- TiP2O6F2 (space group P-3m1), holes: r2SCAN + SOC S at carrier concentration 1e+18 cm⁻³ and T = 300 K 643 μV/K, S at carrier concentration 1e+19 cm⁻³ and T = 300 K 445 μV/K, S at carrier concentration 1e+20 cm⁻³ and T = 300 K 248 μV/K, S at carrier concentration 1e+21 cm⁻³ and T = 300 K 67 μV/K
- orthorhombic Cs2P3 (space group Fmmm), electrons: HSE06 + SOC S at carrier concentration 1e+18 cm⁻³ and T = 300 K -532 μV/K, S at carrier concentration 1e+19 cm⁻³ and T = 300 K -337 μV/K, S at carrier concentration 1e+20 cm⁻³ and T = 300 K -166 μV/K, S at carrier concentration 1e+21 cm⁻³ and T = 300 K -51 μV/K
- BiTeS (space group C2/m), electrons: HSE06 + SOC S at carrier concentration 1e+18 cm⁻³ and T = 300 K -56 μV/K, S at carrier concentration 1e+19 cm⁻³ and T = 300 K -68 μV/K, S at carrier concentration 1e+20 cm⁻³ and T = 300 K -107 μV/K, S at carrier concentration 1e+21 cm⁻³ and T = 300 K -12 μV/K
- tetragonal SnZnMgSe4 (space group I-4), holes: r2SCAN + SOC S at carrier concentration 1e+18 cm⁻³ and T = 300 K 503 μV/K, S at carrier concentration 1e+19 cm⁻³ and T = 300 K 315 μV/K, S at carrier concentration 1e+20 cm⁻³ and T = 300 K 165 μV/K, S at carrier concentration 1e+21 cm⁻³ and T = 300 K 65 μV/K
- tetragonal Al2CuAgS4 (space group I-42m), holes: HSE06 + SOC S at carrier concentration 1e+18 cm⁻³ and T = 300 K 585 μV/K, S at carrier concentration 1e+19 cm⁻³ and T = 300 K 388 μV/K, S at carrier concentration 1e+20 cm⁻³ and T = 300 K 203 μV/K, S at carrier concentration 1e+21 cm⁻³ and T = 300 K 78 μV/K
- orthorhombic Ba2SiS4 (barium orthothiosilicate) (space group Pnma), electrons: r2SCAN + SOC S at carrier concentration 1e+18 cm⁻³ and T = 300 K -549 μV/K, S at carrier concentration 1e+19 cm⁻³ and T = 300 K -352 μV/K, S at carrier concentration 1e+20 cm⁻³ and T = 300 K -165 μV/K
- rhombohedral InSbTe2 (space group R3m), electrons: HSE06 + SOC S at carrier concentration 1e+18 cm⁻³ and T = 300 K -10 μV/K, S at carrier concentration 1e+19 cm⁻³ and T = 300 K -24 μV/K, S at carrier concentration 1e+20 cm⁻³ and T = 300 K -56 μV/K, S at carrier concentration 1e+21 cm⁻³ and T = 300 K -40 μV/K
- rhombohedral BaCO3 (barium carbonate) (space group R3m), holes: r2SCAN + SOC S at carrier concentration 1e+18 cm⁻³ and T = 300 K 647 μV/K, S at carrier concentration 1e+19 cm⁻³ and T = 300 K 449 μV/K, S at carrier concentration 1e+20 cm⁻³ and T = 300 K 256 μV/K, S at carrier concentration 1e+21 cm⁻³ and T = 300 K 98 μV/K
- SiSeS (space group C2/m), electrons: r2SCAN + SOC S at carrier concentration 1e+18 cm⁻³ and T = 300 K -530 μV/K, S at carrier concentration 1e+19 cm⁻³ and T = 300 K -332 μV/K, S at carrier concentration 1e+20 cm⁻³ and T = 300 K -146 μV/K, S at carrier concentration 1e+21 cm⁻³ and T = 300 K -38 μV/K
- orthorhombic SiO2 (silicon dioxide) (space group C2221), holes: HSE06 + SOC S at carrier concentration 1e+18 cm⁻³ and T = 300 K 696 μV/K, S at carrier concentration 1e+19 cm⁻³ and T = 300 K 498 μV/K, S at carrier concentration 1e+20 cm⁻³ and T = 300 K 299 μV/K, S at carrier concentration 1e+21 cm⁻³ and T = 300 K 110 μV/K
- hexagonal GaSrSbO (space group P63mc), electrons: r2SCAN + SOC S at carrier concentration 1e+18 cm⁻³ and T = 300 K -532 μV/K, S at carrier concentration 1e+19 cm⁻³ and T = 300 K -336 μV/K, S at carrier concentration 1e+20 cm⁻³ and T = 300 K -156 μV/K, S at carrier concentration 1e+21 cm⁻³ and T = 300 K -47 μV/K
- tetragonal WZn3N4 (space group I-42m), holes: HSE06 + SOC S at carrier concentration 1e+18 cm⁻³ and T = 300 K 681 μV/K, S at carrier concentration 1e+19 cm⁻³ and T = 300 K 483 μV/K, S at carrier concentration 1e+20 cm⁻³ and T = 300 K 287 μV/K, S at carrier concentration 1e+21 cm⁻³ and T = 300 K 109 μV/K
- trigonal Mg2CaSbAs (space group P3m1), holes: r2SCAN + SOC (remark: The undoped crystal's own electrons and holes change the coefficient by 10 μV/K or more up to 10¹⁸ per cm³ at 900 K, and the second set's often at heavier doping and lower temperature too. Those values hang on the gap, and on giving electrons and holes the same relaxation time. r2SCAN usually makes a gap too narrow. HSE06 gives these bands a gap of 1.36 eV) S at carrier concentration 1e+18 cm⁻³ and T = 300 K 410 μV/K, S at carrier concentration 1e+19 cm⁻³ and T = 300 K 228 μV/K, S at carrier concentration 1e+20 cm⁻³ and T = 300 K 97 μV/K, S at carrier concentration 1e+21 cm⁻³ and T = 300 K 27 μV/K
- triclinic KHSeO3 (potassium biselenite) (space group P-1), holes: r2SCAN + SOC S at carrier concentration 1e+18 cm⁻³ and T = 300 K 718 μV/K, S at carrier concentration 1e+19 cm⁻³ and T = 300 K 520 μV/K, S at carrier concentration 1e+20 cm⁻³ and T = 300 K 322 μV/K, S at carrier concentration 1e+21 cm⁻³ and T = 300 K 131 μV/K
- orthorhombic SnGeS2 (space group Pmc21), electrons: HSE06 + SOC S at carrier concentration 1e+18 cm⁻³ and T = 300 K -470 μV/K, S at carrier concentration 1e+19 cm⁻³ and T = 300 K -277 μV/K, S at carrier concentration 1e+20 cm⁻³ and T = 300 K -113 μV/K, S at carrier concentration 1e+21 cm⁻³ and T = 300 K -40 μV/K
- monoclinic InSbO4 (indium antimonate) (space group P21/c), holes: r2SCAN + SOC S at carrier concentration 1e+18 cm⁻³ and T = 300 K 568 μV/K, S at carrier concentration 1e+19 cm⁻³ and T = 300 K 372 μV/K, S at carrier concentration 1e+20 cm⁻³ and T = 300 K 187 μV/K, S at carrier concentration 1e+21 cm⁻³ and T = 300 K 64 μV/K
- tetragonal LaAgOS (lanthanum silver oxysulfide) (space group P4/nmm), electrons: HSE06 + SOC S at carrier concentration 1e+18 cm⁻³ and T = 300 K -366 μV/K, S at carrier concentration 1e+19 cm⁻³ and T = 300 K -180 μV/K, S at carrier concentration 1e+20 cm⁻³ and T = 300 K -54 μV/K
- SnInCuS4 thiospinel (space group Imma), electrons: r2SCAN + SOC (remark: The undoped crystal's own electrons and holes change the coefficient by 10 μV/K or more up to 10¹⁸ per cm³ at 600 K and up to 10¹⁹ at 900 K, and the second set's often at heavier doping and lower temperature too. Those values hang on the gap, and on giving electrons and holes the same relaxation time. r2SCAN usually makes a gap too narrow. HSE06 gives these bands a gap of 1.32 eV) S at carrier concentration 1e+18 cm⁻³ and T = 300 K -419 μV/K, S at carrier concentration 1e+19 cm⁻³ and T = 300 K -252 μV/K, S at carrier concentration 1e+20 cm⁻³ and T = 300 K -119 μV/K, S at carrier concentration 1e+21 cm⁻³ and T = 300 K -27 μV/K
- trigonal CdHgSe2 (space group P3m1), holes: r2SCAN + SOC (remark: The undoped crystal's own electrons and holes change the coefficient by 10 μV/K or more up to 10¹⁹ per cm³ at 300 K, up to 10¹⁹ at 600 K and up to 10²⁰ at 900 K, and the second set's often at heavier doping and lower temperature too. Those values, of which some even have their sign reversed, hang on the gap, and on giving electrons and holes the same relaxation time. r2SCAN usually makes a gap too narrow. HSE06 gives these bands a gap of 0.47 eV) S at carrier concentration 1e+18 cm⁻³ and T = 300 K -25 μV/K, S at carrier concentration 1e+19 cm⁻³ and T = 300 K 260 μV/K, S at carrier concentration 1e+20 cm⁻³ and T = 300 K 133 μV/K, S at carrier concentration 1e+21 cm⁻³ and T = 300 K 46 μV/K
- Cu2GeS3 (space group Imm2), holes: r2SCAN + SOC (remark: The undoped crystal's own electrons and holes change the coefficient by 10 μV/K or more up to 10²⁰ per cm³ at 300 K, up to 10²⁰ at 600 K and up to 10²¹ at 900 K, and the second set's often at heavier doping and lower temperature too. Those values, of which some even have their sign reversed, hang on the overlap, and on giving electrons and holes the same relaxation time. r2SCAN can close a real gap. HSE06 gives these bands a gap of 0.65 eV) S at carrier concentration 1e+18 cm⁻³ and T = 300 K -4 μV/K, S at carrier concentration 1e+19 cm⁻³ and T = 300 K 17 μV/K, S at carrier concentration 1e+20 cm⁻³ and T = 300 K 103 μV/K, S at carrier concentration 1e+21 cm⁻³ and T = 300 K 34 μV/K
- 2H-molybdenum(IV) selenide (space group P63/mmc), electrons: HSE06 + SOC S at carrier concentration 1e+18 cm⁻³ and T = 300 K -628 μV/K, S at carrier concentration 1e+19 cm⁻³ and T = 300 K -430 μV/K, S at carrier concentration 1e+20 cm⁻³ and T = 300 K -242 μV/K, S at carrier concentration 1e+21 cm⁻³ and T = 300 K -90 μV/K
- tetragonal Ni4Ti3Sb4 (space group I-42m), holes: r2SCAN + SOC (remark: The undoped crystal's own electrons and holes change the coefficient by 10 μV/K or more up to 10¹⁸ per cm³ at 600 K and up to 10²⁰ at 900 K, and the second set's often at heavier doping and lower temperature too. Those values, of which some even have their sign reversed, hang on the gap, and on giving electrons and holes the same relaxation time. HSE06 gives these bands a gap of 0.81 eV) S at carrier concentration 1e+18 cm⁻³ and T = 300 K 612 μV/K, S at carrier concentration 1e+19 cm⁻³ and T = 300 K 415 μV/K, S at carrier concentration 1e+20 cm⁻³ and T = 300 K 227 μV/K, S at carrier concentration 1e+21 cm⁻³ and T = 300 K 108 μV/K
- tetragonal CuCaSF (space group P4/nmm), electrons: r2SCAN + SOC S at carrier concentration 1e+18 cm⁻³ and T = 300 K -373 μV/K, S at carrier concentration 1e+19 cm⁻³ and T = 300 K -186 μV/K, S at carrier concentration 1e+20 cm⁻³ and T = 300 K -57 μV/K
- Mg2TaN3 (space group C2/m), holes: HSE06 + SOC S at carrier concentration 1e+18 cm⁻³ and T = 300 K 468 μV/K, S at carrier concentration 1e+19 cm⁻³ and T = 300 K 277 μV/K, S at carrier concentration 1e+20 cm⁻³ and T = 300 K 138 μV/K, S at carrier concentration 1e+21 cm⁻³ and T = 300 K 72 μV/K
- rhombohedral ZrMgN2 (space group R-3m), electrons: r2SCAN + SOC S at carrier concentration 1e+18 cm⁻³ and T = 300 K -493 μV/K, S at carrier concentration 1e+19 cm⁻³ and T = 300 K -298 μV/K, S at carrier concentration 1e+20 cm⁻³ and T = 300 K -124 μV/K, S at carrier concentration 1e+21 cm⁻³ and T = 300 K -32 μV/K
- hexagonal MoS2 (molybdenum(IV) sulfide) (space group P-6m2), electrons: HSE06 + SOC S at carrier concentration 1e+18 cm⁻³ and T = 300 K -566 μV/K, S at carrier concentration 1e+19 cm⁻³ and T = 300 K -369 μV/K, S at carrier concentration 1e+20 cm⁻³ and T = 300 K -186 μV/K, S at carrier concentration 1e+21 cm⁻³ and T = 300 K -64 μV/K
- triclinic Ca2P2O7·2H2O, electrons: r2SCAN + SOC S at carrier concentration 1e+18 cm⁻³ and T = 300 K -414 μV/K, S at carrier concentration 1e+19 cm⁻³ and T = 300 K -223 μV/K, S at carrier concentration 1e+20 cm⁻³ and T = 300 K -74 μV/K
- cubic BaB6 (barium boride) (space group Pm-3m), holes: HSE06 + SOC S at carrier concentration 1e+18 cm⁻³ and T = 300 K 494 μV/K, S at carrier concentration 1e+19 cm⁻³ and T = 300 K 299 μV/K, S at carrier concentration 1e+20 cm⁻³ and T = 300 K 128 μV/K, S at carrier concentration 1e+21 cm⁻³ and T = 300 K 45 μV/K
- ZnV2O6 (space group P-1), holes: r2SCAN + SOC S at carrier concentration 1e+18 cm⁻³ and T = 300 K 708 μV/K, S at carrier concentration 1e+19 cm⁻³ and T = 300 K 510 μV/K, S at carrier concentration 1e+20 cm⁻³ and T = 300 K 315 μV/K, S at carrier concentration 1e+21 cm⁻³ and T = 300 K 139 μV/K
- PtSnS4 (space group C2/m), electrons: HSE06 + SOC S at carrier concentration 1e+18 cm⁻³ and T = 300 K -614 μV/K, S at carrier concentration 1e+19 cm⁻³ and T = 300 K -417 μV/K, S at carrier concentration 1e+20 cm⁻³ and T = 300 K -231 μV/K, S at carrier concentration 1e+21 cm⁻³ and T = 300 K -97 μV/K
- rhombohedral CsBrO3 (caesium bromate) (space group R3m), electrons: HSE06 + SOC S at carrier concentration 1e+18 cm⁻³ and T = 300 K -486 μV/K, S at carrier concentration 1e+19 cm⁻³ and T = 300 K -291 μV/K, S at carrier concentration 1e+20 cm⁻³ and T = 300 K -125 μV/K, S at carrier concentration 1e+21 cm⁻³ and T = 300 K -52 μV/K
- PtGeSeS2 (space group C2/m), holes: r2SCAN + SOC (remark: The undoped crystal's own electrons and holes change the coefficient by 10 μV/K or more up to 10¹⁸ per cm³ at 900 K, and the second set's often at heavier doping and lower temperature too. Those values hang on the gap, and on giving electrons and holes the same relaxation time. r2SCAN usually makes a gap too narrow. HSE06 gives these bands a gap of 1.72 eV) S at carrier concentration 1e+18 cm⁻³ and T = 300 K 493 μV/K, S at carrier concentration 1e+19 cm⁻³ and T = 300 K 297 μV/K, S at carrier concentration 1e+20 cm⁻³ and T = 300 K 121 μV/K, S at carrier concentration 1e+21 cm⁻³ and T = 300 K 37 μV/K